Computed values

Within HSE06, Bi2Mg4O9 [P-3c1, trigonal] is found to have a theoretical least direct gap of 2.85 eV.

Pu2C3-type dithorium tricarbide was studied in phonons alone in r²SCAN, at 300 K, where its mean free path of electrons at 300 K in r2SCAN equals 3.0 nm.

Ca3RhSn [Fmmm, orthorhombic] was studied in r²SCAN, where its elastic constant (C44) equals 18.0 GPa, its elastic constant (C55) equals 17.6 GPa and its elastic constant (C66) equals 9.9 GPa.

Er3CuSiS7 [P6_3, hexagonal] was studied in r²SCAN, where its static dielectric constant equals 15.2.

RbK4Br5 [I4/mmm] was studied in r²SCAN+rVV10, where its energy above hull equals 5 meV/atom, its cohesive energy equals 3.17 eV/atom and its density equals 2.95 g/cm³.

Ba2TiNbO6 [I4_1/amd, tetragonal] was studied in r²SCAN, where its magnetic moment equals 0.00 μB per atom.

Within r²SCAN, Ba6Ag2Al [Immm, orthorhombic] is found to have a magnetic moment of 0.01 μB per atom.

MnRh3Al4 [Im-3m, cubic] (double counting: fixed, bands: r2scan, kelvin: 600) was studied in r²SCAN+DMFT at 600 K with a fixed double counting, where its magnetic ions' share of the states at the poorer edge of the gap by DMFT, taken as 0 if there is no gap or a wide band sets it equals 0.00 %.

Within r²SCAN, Ca2ZnAl [Fm-3m, cubic] is found to have a mean Bader charge (Ca) of 1.29 e, a mean Bader charge (Zn) of -1.05 e and a mean Bader charge (Al) of -1.52 e.

Within r²SCAN, CaCo2As2 [I4/mmm, tetragonal] is found to have a density of 6.32 g/cm³, a cohesive energy of 4.04 eV/atom and a states at Fermi level of 0.43 per eV per atom.

Within SOGGA11-X, SrGeNb2O8 [C2/m, monoclinic] (biaxially strained by -1% in the (001) plane) is found to have a theoretical smallest direct gap of 8.109 eV.

Ba2CuWO6 [C2/m, monoclinic] was studied in r²SCAN, where its shear modulus equals 45.2 GPa, its Young's modulus equals 119 GPa, its Poisson ratio equals 0.32, its density equals 7.38 g/cm³, its hydrostatic bulk modulus equals 108 GPa and its universal anisotropy index equals 0.97.

Within r²SCAN, trigonal barium silicide is found to have a mean interband ε2 from 800 to 2500 nm of 9.5.

Within r²SCAN with the coupling to phonons, Sc4BSe3 [Cmmm, orthorhombic] is found to have a Sommerfeld coefficient γ in r2SCAN, with any correction for spin-orbit coupling of 6.56 mJ/(mol K²).

ordered K2PtSTe0.5Se0.5 [Cm, monoclinic] was studied in PBEsol, where its lowest optical phonon at the zone centre (negative if imaginary) equals 54.60 cm⁻¹.

Hole transport in ZnBe2S3 [Fdd2, orthorhombic] was studied in r²SCAN + spin-orbit coupling, where its Seebeck coefficient at 600 K (doping 1e+18 per cm³) equals 679 μV/K, its Seebeck coefficient at 600 K (doping 1e+19 per cm³) equals 481 μV/K, its Seebeck coefficient at 600 K (doping 1e+20 per cm³) equals 289 μV/K and its Seebeck coefficient at 600 K (doping 1e+21 per cm³) equals 121 μV/K.